First-principles data

BaSrAg2As2 [P-3m1] by r2SCAN+rVV10 → √⟨u_c²⟩ of As at 298 K 0.126 Å, √⟨u_⊥c²⟩ of As at 298 K 0.085 Å
Ta3FeN [Cmcm] by r2SCAN meta-GGA → electric field gradient V_zz at Fe -5.58 ×10²¹ V/m², quadrupole asymmetry parameter for iron 0.82, electric field gradient V_zz at N 0.83 ×10²¹ V/m², quadrupole asymmetry parameter for nitrogen 0.82, size of the N NMR quadrupolar coupling C_Q 0.412 MHz, highest nuclear quadrupole resonance frequency of nitrogen 0.393 MHz
Pd3Se2 [R32] by HSE06 hybrid DFT (remark: without LO-TO splitting) → highest optical phonon frequency at Γ 220 cm⁻¹
Ca6SnO8 [Fm-3m], O monovacancy, site 24e at 0.22 0 0 by DD-RSH-CAM (remark: further charges may be stable) → ε(2+/+) − E_v 3.63 eV, E_c − ε(2+/+) 2.90 eV, ε(+/0) − E_v 4.13 eV, E_c − ε(+/0) 2.40 eV